Computed values

- Hf5Tl2B8 in P-6m2, no. 187: DFT (r2SCAN) D_calc 12.18 g/cc, E_compound − E_competing phases 36 meV/atom, cohesive energy (E_coh) 6.52 eV/atom, D(E_F) 0.31 per eV per atom